Calculated properties

DFT-PBE predicts that Si2GeSn in Pmm2 has a conventional cell volume of 98.90 Å³ and a number of formula units Z of 1. DFT (LDA) predicts that InNTi$_{3}$ in Cmmm has a conventional cell volume (Z = 4) of 290.4 Å³. DFT (r2SCAN) predicts that Sc2Ni6B in Fm-3m has a conventional cell volume of 423.6 Å³ and a number of atoms in the cell of 36. r2SCAN+rVV10 predicts that SrB$_{6}$O$_{10}$ (strontium hexaborate) in Cm has a conventional cell volume (34 atoms) of 489.3 Å³ and a volume per atom of 14.39 Å³. DFT-PBE predicts that As$_{4}$Ni$_{6}$P$_{2}$Sr$_{3}$ in Immm has a conventional cell volume of 525.3 Å³ and a number of formula units Z of 2. DFT-PBEsol gives Sc2In2AlN5 in C2/m a conventional cell volume of 224.6 Å³, a number of formula units Z of 2 and a volume per atom of 11.23 Å³. DFT (r2SCAN) gives LiIrIn2 in Fm-3m a conventional cell volume (Z = 4) of 272.2 Å³. hybrid DFT (HSE06) predicts that AlCuGeTe$_{4}$ in I-4 has a conventional cell volume of 416.4 Å³ and a number of formula units Z of 2. DFT-PBEsol predicts that ScNiAl2 in Cmcm has a conventional cell volume (Z = 4) of 249.4 Å³. WC gives Ca2HfZrS6 in R3 a conventional cell volume (hexagonal axes, 30 atoms) of 692.0 Å³. DFT (r2SCAN) gives Ca2Rh3O8 in R-3m a conventional cell volume (hexagonal axes, 39 atoms) of 496.5 Å³. DFT-PBEsol predicts that CuSbTe2 in R-3m has a conventional cell volume (hexagonal axes) of 416.1 Å³, a number of atoms in the cell of 12 and a volume per atom of 34.67 Å³. OFR2 gives Ta3Ni in P4/mmm a conventional cell volume (Z = 1) of 63.98 Å³. PET-OMat-S (machine-learned potential) gives cubic strontium tin oxide a conventional cell volume (5 atoms) of 69.54 Å³ and a volume per atom of 13.91 Å³. DFT-PBE predicts that MnFePtNi in Pmmm has a conventional cell volume of 52.47 Å³ and a number of formula units Z of 1. r2SCAN+rVV10 predicts that Li$_{2}$O$_{5}$Os in Cm has a conventional cell volume (16 atoms) of 209.3 Å³. PBE+D3(BJ) predicts that PtSe$_{2}$Te$_{2}$Zr in Pm has a conventional cell volume (6 atoms) of 144.4 Å³ and a volume per atom of 24.06 Å³. DFT-PBEsol predicts that H$_{4}$PdRb$_{2}$ in I4/mmm has a conventional cell volume of 289.4 Å³, a number of formula units Z of 2 and a volume per atom of 20.67 Å³. DFT (r2SCAN) gives PdPtZn in Cmmm a conventional cell volume of 172.2 Å³ and a number of atoms in the cell of 12. hybrid DFT (HSE06) gives HfLa$_{2}$O$_{6}$Pb in R3 a conventional cell volume (hexagonal axes, 30 atoms) of 486.6 Å³ and a volume per atom of 16.22 Å³. r2SCAN+rVV10 gives Bi4As2Se3 in P-3m1 a conventional cell volume (Z = 1) of 251.9 Å³ and a volume per atom of 27.99 Å³. DFT (r2SCAN) predicts that LuRu$_{2}$Sb in Fm-3m has a conventional cell volume (16 atoms) of 270.4 Å³. DFT (r2SCAN) predicts that BBe$_{2}$CuS$_{4}$ in I-4 has a conventional cell volume of 228.8 Å³ and a number of atoms in the cell of 16. BEEF-vdW gives YSc2InN in P4/mmm a conventional cell volume (Z = 1) of 97.64 Å³.